First-principles data

monoclinic barium bismuth oxide [C2/m, monoclinic] | r²SCAN+rVV10 | magnetic moment 0.0 μB/atom
monoclinic Ag4O3 [C2/m, monoclinic] | DFT (r2SCAN) | largest atomic moment 0.23 μB | magnetisation 0.00 T | size of the spin polarisation at Fermi level 0.0 % | lead of parallel spins over the best other order -8 meV per magnetic atom
cubic AcO3V [Pm-3m, cubic] | r²SCAN+U | density 8.61 g/cm³ | energy above competing phases 17 meV/atom
monoclinic B2K8O8 [C2/m, monoclinic] | hybrid DFT (HSE06) | computed band gap 3.7 eV
hexagonal manganous sulfide [P63/mmc, hexagonal] | DFT (r2SCAN) | density 4.24 g/cm³ | energy above competing phases 30 meV/atom | cohesive energy 4.18 eV/atom [observed: MnS (Fm-3m): cohesive energy = 4.009 eV per atom (298.15 K, atomisation enthalpy at 298 K); MnS (cubic): density = 3.99 g/cm³ (298 K)]
defect chalcopyrite cadmium aluminum selenide [I-4, tetragonal] | DFT (r2SCAN) (remark: doubtful) | hole mass (harmonic mean over directions) 0.474 m_e
Pb2OSe [P4/nmm] | r²SCAN+rVV10 | density 8.34 g/cm³ | cohesive energy 3.81 eV/atom
tetragonal AsCeN [P4/nmm, tetragonal] | DFT (r2SCAN) | volume 20 Å³/atom
orthorhombic germanium(II) sulfide | DFT (r2SCAN) (remark: without LO-TO splitting) | highest zone-center phonon 343 cm-1
double perovskite AgCs2F6In | GLLB-SC | computed band gap 5.1 eV
tetragonal AsIn2P [P-4m2, tetragonal], constrained to the In2PSb lattice | DFT (PBEsol) | computed band gap 0.0 eV
cadmium(II) telluride, biaxially strained by +1% in the (001) plane | PET-MAD-S 1.6 (machine-learned potential) | lowest optical phonon at the zone centre (negative if imaginary) 131.6 cm⁻¹